{"formula": "In4Se3S", "sg": "P-6m2", "xc": "LDA", "conventional cell volume (16 atoms) [Å³]": 437.8, "volume per atom [Å³]": 27.36}
{"formula": "Cu2ClI", "sg": "Amm2, No. 38", "xc": "LDA", "remark": "doubtful: it relaxed to a cell whose proportions differ from the given one's by over 8%", "conventional cell volume [Å³]": 146.1, "number of atoms in the cell": 8, "volume per atom [Å³]": 18.26}
{"formula": "Ti6CuTe2", "sg": "P-62m, No. 189", "xc": "GGA-PBEsol", "conventional cell volume (9 atoms) [Å³]": 154.1, "volume per atom [Å³]": 17.13}
{"formula": "CuIn", "sg": "P3m1", "xc": "GGA-PBEsol", "conventional cell volume [Å³]": 71.77, "number of formula units Z": 2}
{"formula": "rock-salt VO", "sg": "Fm-3m", "xc": "MS2", "conventional cell volume [Å³]": 77.20, "number of formula units Z": 4}
{"formula": "Pb2SSe", "sg": "P3m1, No. 156", "xc": "GGA-PBE", "conventional cell volume (4 atoms) [Å³]": 140.4, "volume per atom [Å³]": 35.10}
{"formula": "Ag3RhHfO5", "sg": "P-1, No. 2", "xc": "r²SCAN+rVV10", "conventional cell volume (Z = 4) [Å³]": 518.4}
{"formula": "Ba2Ca4Sr3Mg3", "sg": "C2/m", "xc": "r²SCAN", "conventional cell volume (Z = 2) [Å³]": 1049, "volume per atom [Å³]": 43.73}
{"formula": "LuGe2NbO8", "sg": "I-4m2, No. 119", "xc": "SevenNet-l3i5 (machine-learned potential)", "conventional cell volume [Å³]": 288.4, "number of formula units Z": 2}
{"formula": "CaAl2Si2O8 (CAS2)", "sg": "P-3c1, No. 165", "xc": "r²SCAN", "conventional cell volume (26 atoms) [Å³]": 333.1}
{"formula": "ZrRu2N", "sg": "P4/nmm, No. 129", "xc": "r²SCAN", "remark": "doubtful", "conventional cell volume [Å³]": 105.7, "number of atoms in the cell": 8}
{"formula": "Hg7InS6Cl5", "sg": "P-1, No. 2", "xc": "r²SCAN+rVV10", "conventional cell volume [Å³]": 954.2, "number of formula units Z": 2}
{"formula": "La2Pd2GaAs", "sg": "P-6m2", "xc": "GGA-PBEsol", "conventional cell volume (Z = 1) [Å³]": 132.6}
{"formula": "stannite copper magnesium tin selenide", "xc": "GGA-PBEsol", "conventional cell volume [Å³]": 377.7, "number of atoms in the cell": 16}
{"formula": "Ti3NbCu2", "sg": "P4/mmm, No. 123", "xc": "GGA-PBEsol", "conventional cell volume [Å³]": 89.68, "number of formula units Z": 1}
{"formula": "Ca2AlSi2", "sg": "Immm, No. 71", "xc": "r²SCAN", "conventional cell volume [Å³]": 216.8, "number of formula units Z": 2}
{"formula": "ZnS", "sg": "P3m1", "xc": "r²SCAN", "conventional cell volume [Å³]": 391.4, "number of formula units Z": 10}
{"formula": "MgSc2Si2O8", "sg": "P21/c", "xc": "r²SCAN", "conventional cell volume [Å³]": 304.5, "number of formula units Z": 2}
{"formula": "Sr4PbTe5", "sg": "I4/m, No. 87", "xc": "SOGGA11", "conventional cell volume (20 atoms) [Å³]": 749.9}
{"formula": "RhMn", "sg": "Pm-3m, No. 221", "xc": "HSE12s", "remark": "doubtful", "conventional cell volume (2 atoms) [Å³]": 29.83}
{"formula": "LuScN2", "sg": "R-3m", "xc": "r²SCAN", "conventional cell volume (hexagonal axes, 12 atoms) [Å³]": 148.0}
{"formula": "Na2PbNpF8", "sg": "Pmmm", "xc": "r²SCAN", "conventional cell volume (Z = 1) [Å³]": 178.2}
{"formula": "YbPSe3", "sg": "R-3, No. 148", "xc": "r²SCAN+rVV10", "conventional cell volume (hexagonal axes, 30 atoms) [Å³]": 785.1}
{"formula": "SrIn2S4", "sg": "Cccm", "xc": "GGA-PBE", "conventional cell volume (Z = 4) [Å³]": 752.1}
{"formula": "GaAl6P7", "sg": "R3m", "xc": "PBEsol+D3(BJ)", "conventional cell volume (hexagonal axes) [Å³]": 837.4, "number of atoms in the cell": 42, "volume per atom [Å³]": 19.94}
{"formula": "body-centered tetragonal indium", "xc": "GGA-PBEsol", "conventional cell volume [Å³]": 51.14, "number of atoms in the cell": 2, "volume per atom [Å³]": 25.57}
{"formula": "Zr9C2N4", "sg": "P-3c1", "xc": "r²SCAN", "conventional cell volume (30 atoms) [Å³]": 443.4}
{"formula": "BeGeSbP", "sg": "Cc, No. 9", "xc": "r²SCAN", "conventional cell volume [Å³]": 336.8, "number of atoms in the cell": 16, "volume per atom [Å³]": 21.05}
{"formula": "Mg3Ti2", "sg": "R-3m, No. 166", "xc": "GGA-PBEsol", "conventional cell volume (hexagonal axes) [Å³]": 295.1, "number of formula units Z": 3}
{"formula": "Ta5WMo6", "sg": "Immm, No. 71", "xc": "GGA-PBEsol", "conventional cell volume [Å³]": 388.1, "number of atoms in the cell": 24}
{"formula": "ErB2C2", "sg": "P4/mbm, No. 127", "xc": "r²SCAN", "conventional cell volume (10 atoms) [Å³]": 99.00}
{"formula": "Ta2TiSi2C5", "sg": "P3m1, No. 156", "xc": "PET-OMAD-S (machine-learned potential)", "conventional cell volume [Å³]": 123.1, "number of atoms in the cell": 10}